compound & symmetry & method & result \\
\hline
Ag$_2$NiO$_4$Pd & P2/m & r2SCAN+U & elastic tensor component C$_{11}$ 198 GPa; elastic tensor component C$_{12}$ 82.2 GPa; elastic tensor component C$_{13}$ 107 GPa; elastic tensor component C$_{22}$ 218 GPa; elastic tensor component C$_{23}$ 109 GPa; elastic tensor component C$_{33}$ 380 GPa \\
Y2AuS & Cmcm & r2SCAN meta-GGA & elastic tensor component C$_{11}$ 134 GPa; elastic tensor component C$_{12}$ 43.8 GPa; elastic tensor component C$_{13}$ 86.5 GPa; elastic tensor component C$_{22}$ 182 GPa; elastic tensor component C$_{23}$ 66.0 GPa; elastic tensor component C$_{33}$ 130 GPa \\
Ba$_2$GaS$_5$Y & Cmc2$_1$ & r2SCAN+rVV10 & elastic tensor component C$_{44}$ 18.4 GPa; elastic tensor component C$_{55}$ 39.8 GPa; elastic tensor component C$_{66}$ 31.0 GPa \\
Hf4C3O & Cmmm & r2SCAN meta-GGA & elastic tensor component C$_{11}$ 461 GPa; elastic tensor component C$_{12}$ 113 GPa; elastic tensor component C$_{13}$ 134 GPa; elastic tensor component C$_{22}$ 517 GPa; elastic tensor component C$_{23}$ 107 GPa; elastic tensor component C$_{33}$ 489 GPa \\
Ba$_2$BiSn$_8$ & P$\bar{1}$ & r2SCAN meta-GGA & elastic tensor component C$_{24}$ 4.5 GPa; elastic tensor component C$_{25}$ 0.8 GPa; elastic tensor component C$_{26}$ 1.8 GPa; elastic tensor component C$_{34}$ 2.4 GPa; elastic tensor component C$_{35}$ -2.7 GPa; elastic tensor component C$_{36}$ -1.6 GPa \\
CoIrNb$_2$Sn$_2$ & Pm & r2SCAN meta-GGA & elastic tensor component C$_{46}$ -5.9 GPa \\
Ti3NiPd3As4 & Pm & r2SCAN meta-GGA & elastic tensor component C$_{46}$ 0.6 GPa \\
C$_7$H$_{15}$NaO$_7$Te & P2$_1$ & r2SCAN+rVV10 & elastic tensor component C$_{46}$ 3.5 GPa \\
La5SiTe4 & I4/m & r2SCAN+rVV10 & elastic tensor component C$_{11}$ 127 GPa; elastic tensor component C$_{12}$ 33.1 GPa; elastic tensor component C$_{13}$ 14.7 GPa; elastic tensor component C$_{33}$ 154 GPa; elastic tensor component C$_{44}$ 17.8 GPa; elastic tensor component C$_{66}$ 33.2 GPa \\
Ba3Mo2O2(PO4)4 & P-1 & r2SCAN+U & elastic tensor component C$_{44}$ 30.8 GPa; elastic tensor component C$_{55}$ 40.8 GPa; elastic tensor component C$_{66}$ 29.7 GPa; elastic tensor component C$_{14}$ 3.3 GPa; elastic tensor component C$_{15}$ 10.2 GPa; elastic tensor component C$_{16}$ 4.2 GPa \\
Cr$_3$S$_2$Te$_2$ & C2/m & r2SCAN meta-GGA & elastic tensor component C$_{11}$ 114 GPa; elastic tensor component C$_{12}$ 48.5 GPa; elastic tensor component C$_{13}$ 26.8 GPa; elastic tensor component C$_{22}$ 121 GPa; elastic tensor component C$_{23}$ 39.8 GPa; elastic tensor component C$_{33}$ 104 GPa \\
NiZn$_2$Zr & Pmmn & r2SCAN meta-GGA & elastic tensor component C$_{44}$ 48.8 GPa; elastic tensor component C$_{55}$ 52.7 GPa; elastic tensor component C$_{66}$ 78.0 GPa \\
RhSi$_3$Y$_3$ & C2/m & r2SCAN meta-GGA & elastic tensor component C$_{46}$ 0.6 GPa \\
Sc$_2$Se$_3$ & P2$_1$/m & r2SCAN+rVV10 & elastic tensor component C$_{11}$ 78.8 GPa; elastic tensor component C$_{12}$ 25.4 GPa; elastic tensor component C$_{13}$ 29.9 GPa; elastic tensor component C$_{22}$ 110 GPa; elastic tensor component C$_{23}$ 27.1 GPa; elastic tensor component C$_{33}$ 89.8 GPa \\
AuHf$_4$Si$_4$ & C2/m & r2SCAN meta-GGA & elastic tensor component C$_{44}$ 114 GPa; elastic tensor component C$_{55}$ 87.9 GPa; elastic tensor component C$_{66}$ 95.1 GPa; elastic tensor component C$_{15}$ 5.0 GPa; elastic tensor component C$_{25}$ -0.8 GPa; elastic tensor component C$_{35}$ 5.0 GPa \\
AlCa$_2$Si$_2$ & P4/mbm & r2SCAN meta-GGA & elastic tensor component C$_{11}$ 110 GPa; elastic tensor component C$_{12}$ 43.5 GPa; elastic tensor component C$_{13}$ 30.3 GPa; elastic tensor component C$_{33}$ 141 GPa; elastic tensor component C$_{44}$ 59.7 GPa; elastic tensor component C$_{66}$ 67.6 GPa \\
BaCaAl$_{4}$O$_{8}$ & #44 & r2SCAN meta-GGA & elastic tensor component C$_{44}$ 58.2 GPa; elastic tensor component C$_{55}$ 55.3 GPa; elastic tensor component C$_{66}$ 42.6 GPa \\
FePt3Cu2 & Cmmm & r2SCAN meta-GGA & elastic tensor component C$_{44}$ 107 GPa; elastic tensor component C$_{55}$ 108 GPa; elastic tensor component C$_{66}$ 108 GPa \\
In$_7$Sc$_3$ & C2/m & r2SCAN meta-GGA & elastic tensor component C$_{44}$ 39.5 GPa; elastic tensor component C$_{55}$ 30.1 GPa; elastic tensor component C$_{66}$ 39.6 GPa; elastic tensor component C$_{15}$ 1.5 GPa; elastic tensor component C$_{25}$ -3.4 GPa; elastic tensor component C$_{35}$ -1.5 GPa \\
CuGe$_2$Y & P2$_1$/m & r2SCAN meta-GGA & elastic tensor component C$_{11}$ 135 GPa; elastic tensor component C$_{12}$ 54.8 GPa; elastic tensor component C$_{13}$ 62.1 GPa; elastic tensor component C$_{22}$ 171 GPa; elastic tensor component C$_{23}$ 75.2 GPa; elastic tensor component C$_{33}$ 161 GPa \\
Sr2AgIn3 & Cm & r2SCAN meta-GGA & elastic tensor component C$_{44}$ 27.5 GPa; elastic tensor component C$_{55}$ 22.1 GPa; elastic tensor component C$_{66}$ 28.3 GPa; elastic tensor component C$_{15}$ 2.9 GPa; elastic tensor component C$_{25}$ 6.0 GPa; elastic tensor component C$_{35}$ 0.8 GPa \\
SSc$_2$Se & R$\bar{3}$m & r2SCAN meta-GGA & elastic tensor component C$_{11}$ 158 GPa; elastic tensor component C$_{12}$ 59.7 GPa; elastic tensor component C$_{13}$ 66.8 GPa; elastic tensor component C$_{33}$ 158 GPa; elastic tensor component C$_{44}$ 72.7 GPa; elastic tensor component C$_{14}$ 28.9 GPa \\
S$_8$TaVW$_2$ & Pmm2 & r2SCAN+rVV10 & elastic tensor component C$_{44}$ 11.4 GPa; elastic tensor component C$_{55}$ 82.6 GPa; elastic tensor component C$_{66}$ 11.7 GPa \\
Nb$_6$PdSn & Cmmm & r2SCAN meta-GGA & elastic tensor component C$_{44}$ 51.5 GPa; elastic tensor component C$_{55}$ 89.9 GPa; elastic tensor component C$_{66}$ 85.2 GPa \\